{"formula": "FeRuIr", "sg": "Imm2", "xc": "DFT-r2SCAN", "plasma energy ħω_p [eV]": 3.48, "v_F,rms [×10⁵ m/s]": 2.50, "product of electrical resistivity ρ and carrier mean free path λ [×10⁻¹⁶ Ω m²]": 11.4, "ħω_p,min [eV]": 2.96, "largest principal value of ω_p [eV]": 3.99, "resistivity–mean free path product along the best axis [×10⁻¹⁶ Ω m²]": 8.62}
{"formula": "cubic aluminium nitride (AlN)", "sg": "F-43m, no. 216", "case": "Pd incorporated on the Al sublattice, substituted fraction x = 1/27", "xc": "PBEsol+U", "total spin moment per cell [μ_B]": 3, "maximum atom-resolved spin moment [μ_B]": 1.004}
{"formula": "tetragonal CdZn2SeTe2", "sg": "I-4m2, no. 119", "xc": "TASK", "hole effective mass m_h* harmonically averaged over directions [m_0]": 0.292}
{"formula": "tetragonal BaZn9Al2", "sg": "I41/amd, no. 141", "xc": "DFT-r2SCAN", "lightness in the CIE L*a*b* color space": 89, "color coordinate a*": 0.00, "b*": 0.00, "chroma in the CIE L*a*b* colour space": 0.00}
{"formula": "triclinic C21H13BF2N2S", "sg": "P-1, no. 2", "xc": "DFT-HSE06", "computed minimum direct band gap [eV]": 2.05, "computed electronic band gap E_g with SOC included [eV]": 2.01}
{"formula": "triclinic BaSr3Bi2Fe2O12", "sg": "P1, no. 1", "case": "start: r²SCAN", "xc": "G₀W₀@r2SCAN", "fundamental gap from single-shot GW on top of r²SCAN [eV]": 1.31, "exchange splitting of the conduction band minimum from G0W0 on top of r2SCAN [eV]": 0.00, "VBM spin splitting from G0W0 with an r2SCAN starting point [eV]": 0.00}
{"formula": "cubic CrIr3", "sg": "Pm-3m, no. 221", "xc": "PBEsol+DMFT", "max. long-lived d moment (PM state) [μ_B]": 0.961, "maximum short-time (τ = 0) d-shell moment [μ_B]": 2.245, "quasiparticle mass enhancement": 1.671}
{"formula": "PtCrSnO6", "sg": "P42nm", "xc": "DFT-r2SCAN", "size of the spin moment per chromium atom with spin-orbit interaction included [μ_B]": 1.86, "total spin magnetic moment with spin-orbit coupling [μB per formula unit]": 2.01}
{"formula": "amorphous 75SnO2-25Al2O3 (mol%)", "xc": "r2SCAN+rVV10", "remark": "a learned potential made the glass", "density ρ [g/cc]": 5.59}
{"formula": "monoclinic Ca2PtGa2", "sg": "C2/m, no. 12", "xc": "DFT-r2SCAN", "formation energy from the elements [eV/atom]": -0.8}
{"formula": "orthorhombic Pb3UO6", "sg": "Pnma, no. 62", "xc": "DFT-HSE06", "computed bandgap [eV]": 2.9}
{"formula": "orthorhombic BeZnGe2N4", "sg": "Ama2, no. 40", "xc": "vdW-DF2", "remark": "doubtful: it includes the strain energy of another functional's geometry", "formation energy from the elements [eV/atom]": -0.2}
{"formula": "Ag2ZrSe2S", "sg": "C2/m", "xc": "DFT-r2SCAN", "magnitude of C_Q(S) [MHz]": 7.91, "highest S NQR frequency [MHz]": 3.98}
{"formula": "orthorhombic Sc2TaCo2", "sg": "Immm, no. 71", "xc": "DFT-r2SCAN", "44 component of the elastic stiffness tensor in Voigt notation [GPa]": 26.2, "55 component of the elastic stiffness tensor in Voigt notation [GPa]": 54.5, "66 component of the elastic stiffness tensor in Voigt notation [GPa]": 52.6}
{"formula": "monoclinic BiN2F3", "sg": "P21/m, no. 11", "case": "electron transport", "xc": "r2SCAN + SOC", "900 K Seebeck coefficient when doped to 1e+18 carriers per cubic centimeter [uV/K]": -774, "900 K Seebeck coefficient when doped to 1e+19 carriers per cubic centimeter [uV/K]": -576, "900 K Seebeck coefficient when doped to 1e+20 carriers per cubic centimeter [uV/K]": -377, "900 K Seebeck coefficient when doped to 1e+21 carriers per cubic centimeter [uV/K]": -177}
{"formula": "HfZr2InN", "sg": "P4/mmm", "xc": "DFT-r2SCAN", "remark": "elastically unstable", "11 component of the elastic stiffness tensor in Voigt notation [GPa]": 154, "12 component of the elastic stiffness tensor in Voigt notation [GPa]": 160, "13 component of the elastic stiffness tensor in Voigt notation [GPa]": 100, "33 component of the elastic stiffness tensor in Voigt notation [GPa]": 312, "44 component of the elastic stiffness tensor in Voigt notation [GPa]": 53.2, "66 component of the elastic stiffness tensor in Voigt notation [GPa]": -1.1}
{"formula": "monoclinic Ba2WO3F4", "sg": "Cc, no. 9", "case": "F on the O site, crystallographic site 4a located at 0.06, 0.41, 0.18", "xc": "r2SCAN with HSE06 band edges", "unpaired electron count at charge +1": 0.00, "unpaired electron count at charge 0": 1}
{"formula": "monoclinic C14H12CuN4O4", "sg": "P21/c, no. 14", "xc": "r2SCAN+rVV10", "C–H nearest-neighbor distance [Å]": 1.08, "C–O nearest-neighbor distance [Å]": 1.24, "C–N nearest-neighbor distance [Å]": 1.32, "minimum C–C interatomic distance [Å]": 1.36, "Cu–O nearest-neighbor distance [Å]": 1.96}
{"formula": "monoclinic Sr2SiSe4", "sg": "P21/m, no. 11", "xc": "r2SCAN+rVV10", "formation energy relative to the convex hull [meV per atom]": 0.0, "E_coh per atom [eV/atom]": 4.40, "density ρ [g/cc]": 4.48}
{"formula": "hexagonal Ni2AlSi", "sg": "P63/mmc, no. 194", "xc": "DFT-r2SCAN", "(1/ρ)(dρ/dT) at room temperature [% per K]": 0.40, "77 K resistivity [μΩ cm]": 0.55, "resistivity of a 8 nm nanowire along the most favorable of the three axes at room temperature [μΩ cm]": 15, "current-weighted electron mean free path at room temperature [nm]": 20, "Drude scattering time τ at room temperature [fs]": 25, "electron thermal conductivity k_e at room temperature (WF law) [W m⁻¹ K⁻¹]": 130}
{"formula": "RbC4O2N2H3S", "sg": "C2/m", "xc": "DFT-r2SCAN", "constant-volume specific heat (Cv, 298 K) [kJ/(kg K)]": 0.673}
{"formula": "Sn2Ge2SSe3", "sg": "Pm", "case": "+3% biaxial strain in the (001) plane, other dimensions held", "xc": "rVV10", "computed minimum vertical band gap [eV]": 0.949}
{"formula": "InGaSe2", "sg": "P3m1", "case": "at 1 GPa", "xc": "PET-MAD-S 1.6+D3(BJ) (machine-learned potential)", "minimum optical phonon frequency ω_min at the Γ point (imaginary modes negative) [cm^-1]": 22.61}
{"formula": "LaRhBC", "sg": "P4/nmm", "xc": "DFT-r2SCAN", "volume per atom [Å^3/atom]": 15}